According to GGA-PBEsol, pyrite-type lead dioxide [Pa-3, No. 205] (+3% uniaxial strain along [111]) has an energy relative to the unstrained cell of 6.243 meV/atom and a uniaxial stress, positive in tension of 5.338 GPa. At the r²SCAN level, K2Ta3WO12 [R-3m] shows a states at the Fermi level per eV per atom of its element (Ta 5d) of 0.027, a states at the Fermi level per eV per atom of its element (W 5d) of 0.016 and a states at the Fermi level per eV per atom of its element (O 2p) of 0.55. At the r²SCAN level, SnInZnSc [Pmmm, No. 47] shows a states at Fermi level with spin-orbit coupling of 0.46 per eV per atom. According to r2SCAN+rVV10 with HSE06 band edges, the point defect Cl(S) in tungsten disulfide (WS2) [P-6m2, No. 187] (site 2h at 1/3 2/3 0.08) has a unpaired electrons (charge +1) of 0.00 and a unpaired electrons (charge 0) of 1. According to r²SCAN, the (K(i) + C(O)) complex in α-quartz silica has a binding energy (positive if they attract) (C_O(0) + K_i(+1) → C_O–K_i(+1)) of 0.22 eV, a binding energy (positive if they attract) (C_O(-1) + K_i(+1) → C_O–K_i(0)) of 1.86 eV and a binding energy (positive if they attract) (C_O(-2) + K_i(+1) → C_O–K_i(-1)) of 3.36 eV. According to r²SCAN, PtIr2Ca2 [Immm, No. 71] has a colour CIELAB (L*) of 73, a colour CIELAB (a*) of 2, a colour CIELAB (b*) of -1 and a colour CIELAB (C*) of 2. According to r²SCAN, WHf2C3 [P63/mmc, No. 194] has a bulk modulus of 295 GPa. At the r²SCAN level, Li2SrSe2 [P-3m1] shows an energy above hull of 12 meV/atom, a cohesive energy of 3.80 eV/atom and a density of 3.71 g/cm³. At the r2SCAN+rVV10 shifted to the HSE06 gap level, K2TeCl4 [I4/mmm, No. 139] shows a refractive index at 589 nm (across c) of 2.08 and a refractive index at 589 nm (along c) of 1.65. According to HSE, CrMg3Br8 [C2/m, No. 12] has a sizes of the largest moments within atomic spheres (Cr) of 3.57 μB. At the r2SCAN+U+rVV10 shifted to the HSE06 gap level, Mn2IBr3 [P-3m1, No. 164] shows a refractive index at long wavelengths of 2.01, an electronic permittivity of 4.04, a refractive index at 589 nm of 2.07, a birefringence at long wavelengths of 0.040, a birefringence at 589 nm of 0.046 and a Abbe number of 25. According to r²SCAN, HfAgTlSeS2 [P21/m, No. 11] has a mean Bader charge (Tl) of 0.66 e, a mean Bader charge (Ag) of 0.23 e, a mean Bader charge (Hf) of 2.21 e, a mean Bader charge (Se) of -0.82 e and a mean Bader charge (S) of -1.13 e. At the r²SCAN level, BiRuS [P21/c] shows a strongest infrared line of 299 cm-1, a strongest infrared line's intensity of 411 km/mol, a total infrared intensity of 1698 km/mol and a highest polar longitudinal frequency of 392 cm-1. According to r2SCAN+rVV10, CsPb2InCl8 [P-1] has a field gradient Vzz (In) of -4.85 ×10²¹ V/m², a field gradient's asymmetry (In) of 0.72, a quadrupole coupling size (In) of 90.5 MHz and a highest NQR line (In) of 14.4 MHz. At the r2SCAN+U level, CrGaZnO4 [Imma, No. 74] (at 600 K) shows a frequency below which heat is carried in 100 nm grains (50%) of 95 cm-1 and a frequency below which heat is carried in 100 nm grains (90%) of 255 cm-1. According to r²SCAN, NaSr3NbO6 [R-3c] has a mean on site force constant (Na) of 77 N/m, a mean on site force constant (Sr) of 121 N/m, a mean on site force constant (Nb) of 456 N/m and a mean on site force constant (O) of 153 N/m. According to optB86b-vdW, Zr4Pd7Ge6 [Im-3m] has a calculated band gap of 0.00 eV. At the HSE level, PbAgKF6 [P312, No. 149] shows a lowest optical phonon at the zone centre (negative if imaginary) of 30.07 cm⁻¹. According to LDA, Si5CGe4 [I-4m2, No. 119] (at 12 GPa) has a lowest optical phonon at the zone centre (negative if imaginary) of 61.17 cm⁻¹. At the r²SCAN level, La2Au2Zn [P4/mbm] shows a width of hyperbolic range of 0.00 eV and a mean interband ε2 from 800 to 2500 nm of 41. At the r2SCAN+rVV10 with HSE06 band edges level, the hexagonal GaN(10-10)/GaS(0001) heterojunction shows a valence offset (film less substrate) of -0.291 eV and a conduction offset (film less substrate) of 0.631 eV. At the r2SCAN with HSE06 band edges level, N on O's site in BaSi2O5 [Pnma] (site 4c at 0.34 0.25 0.04) (remark: further charges may be stable) shows a transition level above valence band (0/-1) of 2.59 eV and a transition level below conduction band (0/-1) of 4.02 eV. According to GGA-PBEsol, Mn3VNb2 [P4/mmm, No. 123] (+1% biaxial strain in the (110) plane) (remark: without LO-TO splitting) has a highest zone-center phonon of 330 cm-1. According to r²SCAN, Pd4YCaGe2 [P-6m2, No. 187] has a resistivity times mean free path along worst axis of 18.6 ×10⁻¹⁶ Ω m².